Calculated properties

Calculations on Fe5GeB2 (space group I4/mcm) with r2SCAN+rVV10 yield a net magnetic moment of 1.46 μB/atom. With DFT (r2SCAN), we obtain for Fe3GaAs (space group P-6m2) a net magnetic moment of 1.48 μB/atom. Calculations on Ti5Co2Zn4 (space group Pbam) with DFT (r2SCAN) yield a net magnetic moment of 0.00 μB/atom. Calculations on ZrCoSn (space group Pnma, orthorhombic) with DFT (r2SCAN) yield a net magnetic moment of 0.00 μB/atom. With r2SCAN+U, we obtain for Ca2MnAlO6 (space group P2_1/c, monoclinic) a net magnetic moment of 0.40 μB/atom. Calculations on Zn3Sb2 (space group P-4m2) with DFT (r2SCAN) yield a net magnetic moment of 0.00 μB/atom. Calculations on MnFeNi4GaSi (space group P4/mmm) (3 + 3 superlattice) with hybrid DFT (HSE06) yield a net magnetic moment of 1.09 μB/atom. With DFT (r2SCAN), we obtain for LiBe4N3 (space group P3m1) a net magnetic moment of 0.00 μB/atom. With DFT (r2SCAN), we obtain for Y6IrSe5 (space group C2/m) a net magnetic moment of 0.00 μB/atom. With DFT (r2SCAN), we obtain for Zr2MnAl3 (space group R-3m, rhombohedral) a net magnetic moment of 0.00 μB/atom. With r2SCAN+rVV10, we obtain for MnGeSe3 (space group P21/m) a net magnetic moment of 0.67 μB/atom. With r2SCAN+rVV10, we obtain for IrClF4 (space group P2_1, monoclinic) a net magnetic moment of 0.00 μB/atom. With DFT (r2SCAN), we obtain for Mn2CoAl (space group F-43m, cubic) ((110) biaxial strain, ε = -0.75%) a net magnetic moment of 2.00 μB/atom. Experimentally, unstrained Mn2CoAl (inverse Heusler, F-43m) has a saturation moment per atom of 0.5 μB. Calculations on CaAl2Ge2 (space group P-3m1, trigonal) with vdW-DF-cx yield a net magnetic moment of 0.00 μB/atom. Calculations on Mn2CuCoSe4 (space group P-42m) with WC (remark: doubtful) yield a net magnetic moment of 0.75 μB/atom. Calculations on LaYIn4 (space group Imm2, orthorhombic) with DFT (r2SCAN) yield a net magnetic moment of 0.08 μB/atom.